Ta$_6$S (P$\bar{1}$) by r2SCAN meta-GGA => interband imaginary permittivity ε″ at 0.5 eV 79, interband imaginary permittivity ε″ at 0.75 eV 48, interband imaginary permittivity ε″ at 1 eV 38, interband imaginary permittivity ε″ at 1.25 eV 36, interband imaginary permittivity ε″ at 1.5 eV 33, interband imaginary permittivity ε″ at 2 eV 28
AgPdSe$_3$ (C2/m) by r2SCAN meta-GGA => interband imaginary permittivity ε″ at 0.5 eV 24, interband imaginary permittivity ε″ at 0.75 eV 23, interband imaginary permittivity ε″ at 1 eV 21, interband imaginary permittivity ε″ at 1.25 eV 24, interband imaginary permittivity ε″ at 1.5 eV 26, interband imaginary permittivity ε″ at 2 eV 14
ScZrNiSi$_2$ (C2/m) by r2SCAN meta-GGA => interband imaginary permittivity ε″ at 3 eV 14, interband imaginary permittivity ε″ at 5 eV 9.6
ScMgPt$_2$ (Cmmm) by r2SCAN meta-GGA => interband imaginary permittivity ε″ at 3 eV 6.7, interband imaginary permittivity ε″ at 5 eV 11
SrCuSn3 (I4mm) by r2SCAN meta-GGA => interband imaginary permittivity ε″ at 3 eV 18, interband imaginary permittivity ε″ at 5 eV 5.7
Sc$_3$O$_2$N (Immm) by r2SCAN meta-GGA => interband imaginary permittivity ε″ at 0.5 eV 18, interband imaginary permittivity ε″ at 0.75 eV 5.7, interband imaginary permittivity ε″ at 1 eV 15, interband imaginary permittivity ε″ at 1.25 eV 5.2, interband imaginary permittivity ε″ at 1.5 eV 2.7, interband imaginary permittivity ε″ at 2 eV 1.3
VRuIr$_6$ (P4/mmm) by r2SCAN meta-GGA => interband imaginary permittivity ε″ at 0.5 eV 181, interband imaginary permittivity ε″ at 0.75 eV 105, interband imaginary permittivity ε″ at 1 eV 66, interband imaginary permittivity ε″ at 1.25 eV 51, interband imaginary permittivity ε″ at 1.5 eV 47, interband imaginary permittivity ε″ at 2 eV 43
YNi2Sn2 (C2/m) by r2SCAN meta-GGA => interband imaginary permittivity ε″ at 3 eV 13, interband imaginary permittivity ε″ at 5 eV 9.7
Mg$_4$Cu$_2$Zn (R$\bar{3}$m) by r2SCAN meta-GGA => interband imaginary permittivity ε″ at 3 eV 5.3, interband imaginary permittivity ε″ at 5 eV 2.3
SrRu$_2$Si$_2$ (Fddd) by r2SCAN meta-GGA => interband imaginary permittivity ε″ at 3 eV 12, interband imaginary permittivity ε″ at 5 eV 5.8
Sc$_2$CuAu$_2$ZnAl$_2$ (P$\bar{4}$m2) by r2SCAN meta-GGA => interband imaginary permittivity ε″ at 3 eV 12, interband imaginary permittivity ε″ at 5 eV 8.5
ZrNiAl$_4$ (Cmcm) by r2SCAN meta-GGA => interband imaginary permittivity ε″ at 3 eV 19, interband imaginary permittivity ε″ at 5 eV 11
La$_2$Sc$_2$Ga$_2$O (I4/mmm) by r2SCAN meta-GGA => interband imaginary permittivity ε″ at 3 eV 11, interband imaginary permittivity ε″ at 5 eV 8.5
filled skutterudite ThPt$_4$Ge$_{12}$ by r2SCAN meta-GGA => interband imaginary permittivity ε″ at 3 eV 23, interband imaginary permittivity ε″ at 5 eV 9.5
Sc$_2$InGe$_2$ (P4/mbm) by r2SCAN meta-GGA => interband imaginary permittivity ε″ at 0.5 eV 48, interband imaginary permittivity ε″ at 0.75 eV 35, interband imaginary permittivity ε″ at 1 eV 28, interband imaginary permittivity ε″ at 1.25 eV 28, interband imaginary permittivity ε″ at 1.5 eV 25, interband imaginary permittivity ε″ at 2 eV 27
Ba$_5$Sn$_4$ (C2/m) by r2SCAN meta-GGA => interband imaginary permittivity ε″ at 3 eV 11, interband imaginary permittivity ε″ at 5 eV 5.5